We ran r²SCAN on ordered Al0.8Ga0.2N (#82) and found that its cell volume is 212.1 Å³, its number of atoms in the cell is 20 and its volume per atom is 10.61 Å³. We ran r²SCAN on NaLuBi2O6 (#146) and found that its cell volume (hexagonal axes) is 439.7 Å³ and its number of formula units Z is 3.